Computed values

Task: estimate the DFT (r2SCAN) result for W7Ag in Cmmm.
Answer: unit cell volume (16 atoms) 256.7 Å³ and volume per atom 16.05 Å³

Q: What does MACE-MPA-0 (machine-learned potential) give for germanium(IV) selenide (GeSe2) in P3221?
A: The unit cell volume is 247.0 Å³ and the number of formula units Z is 3.

Q: What does DFT (r2SCAN) give for Bi4ZnRh in P4/mmm?
A: The unit cell volume (6 atoms) is 159.8 Å³ and the volume per atom is 26.63 Å³.

Task: estimate the LAK result for GaIr2LaSi in I4mm.
Answer: unit cell volume (Z = 2) 187.5 Å³